Computed values

At the PBE+U level, La2CrTcO8 (lanthanum chromium technetium oxide) (space group P-1) shows a cell volume of 162.4 Å³ and a number of formula units Z of 1.
At the DFT-PBEsol level, Mg2Hg5Te7 (magnesium mercury telluride) (space group R3m) shows a volume of the unit cell (hexagonal axes, 42 atoms) of 1436 Å³.